Calculated properties

AgBiP2S6 (P-1)
functional: MS2
remark: it relaxed far from the starting structure
volume of the conventional unit cell (Z = 2): 464.2 Å³

Ba2Tb2C5N10 (Cmcm)
functional: r²SCAN+rVV10
unit-cell volume: 1417 Å³
number of formula units Z: 4

PtSnF8 (C2/c)
functional: r2SCAN
volume of the conventional unit cell: 538.8 Å³
number of formula units Z: 4

SnCdBeO4 (I-4)
functional: r2SCAN
cell volume V (14 atoms): 188.1 Å³
volume per atom: 13.44 Å³

HfSb2 (I4/mcm)
functional: r²SCAN+rVV10
cell volume (12 atoms): 283.0 Å³
volume per atom: 23.58 Å³

SnHgAg2S2TeSe (Cm)
functional: HSE06
cell volume V (Z = 2): 446.1 Å³

Tl3VO4 (P63)
functional: r²SCAN+rVV10
conventional cell volume: 309.8 Å³
number of formula units Z: 2

BiSb3O8 (C2)
functional: PBEsol
cell volume V (24 atoms): 309.8 Å³
volume per atom: 12.91 Å³

GaPd8Mn2 (C2/m)
functional: PET-OMat-S (machine-learned potential)
remark: not the ground state
volume of the conventional unit cell (Z = 2): 333.5 Å³
volume per atom: 15.16 Å³

Au4AgIn2Sn (Pmm2)
functional: r2SCAN
unit cell volume (Z = 1): 165.5 Å³

YPdP (P-6m2)
functional: LAK
conventional cell volume: 58.42 Å³
number of atoms in the cell: 3
volume per atom: 19.47 Å³

PtScY (P4/nmm)
functional: PBEsol
unit cell volume: 134.7 Å³
number of formula units Z: 2

B1 PbS
functional: PBEsol
conventional cell volume (Z = 4): 205.7 Å³
volume per atom: 25.71 Å³

Ag16Cd7TiSi8O32 (P1)
functional: r2SCAN
volume of the unit cell: 876.8 Å³
number of atoms in the cell: 64
volume per atom: 13.70 Å³

WMnI5 (Ama2)
functional: r²SCAN+U+rVV10
volume of the conventional unit cell (Z = 4): 1105 Å³
volume per atom: 39.45 Å³

NbGeSiO6 (P2)
functional: PBEsol
volume of the conventional unit cell: 154.4 Å³
number of formula units Z: 1

InMnF6 (R-3m)
functional: PBEsol
remark: doubtful
cell volume (hexagonal axes, Z = 3): 282.8 Å³

ZnAu2Ni (P4/mmm)
functional: PET-OMat-S (machine-learned potential)
volume of the unit cell (4 atoms): 60.39 Å³

ZnRbP (P4/nmm)
functional: PET-OMat-S (machine-learned potential)
unit cell volume: 151.7 Å³
number of atoms in the cell: 6

Y2GaSi2 (Immm)
functional: HSE06
unit-cell volume (10 atoms): 203.3 Å³

CuAu3 (Pm-3m)
functional: SevenNet-l3i5 (machine-learned potential)
volume of the unit cell (Z = 1): 66.65 Å³

Zr3PtAl3Si2 (P-62m)
functional: LDA
cell volume (9 atoms): 148.3 Å³

MgBaSi (Pnma)
functional: r²SCAN+rVV10
cell volume V (Z = 4): 329.0 Å³

TaScC (P-3m1)
functional: r2SCAN
unit cell volume (Z = 2): 92.28 Å³